Computed values

We ran PET-OMAD-S (machine-learned potential) on hexagonal Ca₂RuGa₃ intermetallic in P6₃/mmc, no. 194 and found that its cell volume (12 atoms) is 224.2 Å³ and its volume per atom is 18.69 Å³.